Q: What does r2SCAN+rVV10 with HSE06 band edges give for P-4m2 InGaP2(100) [zincblende (110)] on P-4m2 AlGaAs2(100) [zincblende (110)] (remark: not checked against measurements)?
A: The VBO (InGaP2 − AlGaAs2) is -0.11 eV and the CBO (InGaP2 − AlGaAs2) is -0.08 eV.